Task: estimate the PBEsol result for CuLiH in P4/mmm.
Answer: volume of the unit cell 27.49 Å³ and number of atoms in the cell 3

Task: estimate the r2SCAN result for Ra2MgSi2O7 in P-421m.
Answer: volume of the unit cell 384.2 Å³, number of formula units Z 2 and volume per atom 16.01 Å³

Q: What does PBE give for HgSiNP in P3m1?
A: The volume of the unit cell is 70.99 Å³ and the number of formula units Z is 1.

Q: What does r2SCAN give for Y6PtAu5 in Immm?
A: The volume of the unit cell (24 atoms) is 545.0 Å³ and the volume per atom is 22.71 Å³.

Task: estimate the MACE-MPA-0 (machine-learned potential) result for Al$_{2}$ScY$_{3}$N$_{6}$ in C2/m.
Answer: volume of the unit cell 304.0 Å³ and number of atoms in the cell 24

Task: estimate the SG4 result for SnTa in I4/mmm.
Answer: volume of the unit cell 176.2 Å³ and number of atoms in the cell 8

Task: estimate the SevenNet-0 (machine-learned potential) result for Al$_{2}$TiIn$_{3}$Sb$_{6}$ in Pmm2.
Answer: volume of the unit cell (12 atoms) 401.9 Å³

Q: What does r2SCAN+rVV10 give for UCuAcS$_{5}$ in C2/c?
A: The volume of the unit cell is 773.1 Å³ and the number of formula units Z is 4.

Q: What does r2SCAN give for frankdicksonite (barium fluoride)?
A: The volume of the unit cell (12 atoms) is 237.7 Å³.

Q: What does MACE-MPA-0 (machine-learned potential) give for MoW$_{2}$Nb in Fm$\bar{3}$m?
A: The volume of the unit cell is 262.5 Å³, the number of atoms in the cell is 16 and the volume per atom is 16.41 Å³.

Q: What does AM05 give for cadmium selenide (CdSe) in P4$_{2}$/mnm?
A: The volume of the unit cell (Z = 4) is 240.6 Å³.

Q: What does PBEsol give for Ga$_{4}$AsP$_{2}$Sb in I$\bar{4}$?
A: The volume of the unit cell is 361.7 Å³, the number of atoms in the cell is 16 and the volume per atom is 22.61 Å³.

Q: What does r2SCAN give for CsTa(PO4)2 in C2/m?
A: The volume of the unit cell is 406.8 Å³ and the number of formula units Z is 2.

Q: What does SevenNet-0 (machine-learned potential) give for SmSF in P4/nmm?
A: The volume of the unit cell is 105.0 Å³ and the number of formula units Z is 2.

Q: What does r2SCAN+rVV10 give for Ta$_{6}$SrCs$_{2}$Cl$_{18}$ in R$\bar{3}$?
A: The volume of the unit cell (hexagonal axes) is 2017 Å³ and the number of formula units Z is 3.

Q: What does vdW-DF3-opt2 give for GaB$_{2}$N$_{2}$P in P3m1?
A: The volume of the unit cell is 127.8 Å³ and the number of formula units Z is 2.

Q: What does r2SCAN give for SnLi$_{2}$N$_{2}$ in P$\bar{3}$m1?
A: The volume of the unit cell (Z = 1) is 49.95 Å³.

Q: What does MACE-MPA-0 (machine-learned potential) give for TaSi2CGe2 in P3m1?
A: The volume of the unit cell is 213.3 Å³, the number of formula units Z is 2 and the volume per atom is 17.77 Å³.

Task: estimate the PBE result for B3 zinc oxide.
Answer: volume of the unit cell 99.19 Å³ and number of atoms in the cell 8

Task: estimate the r2SCAN result for Ti2Ru3AgAl2 in I-4m2.
Answer: volume of the unit cell 229.4 Å³, number of atoms in the cell 16 and volume per atom 14.33 Å³

Task: estimate the rev-vdW-DF2 result for Ga8SeS7 in Cm.
Answer: volume of the unit cell 711.1 Å³ and number of formula units Z 2

Q: What does PBEsol give for ZrHfN$_{2}$ in Fdd2?
A: The volume of the unit cell is 740.3 Å³ and the number of formula units Z is 16.

Task: estimate the r2SCAN result for MnAgCl$_{3}$ in Cmcm.
Answer: volume of the unit cell 422.0 Å³ and number of formula units Z 4

Task: estimate the LDA result for GaCuNiPd in I$\bar{4}$m2.
Answer: volume of the unit cell (8 atoms) 96.65 Å³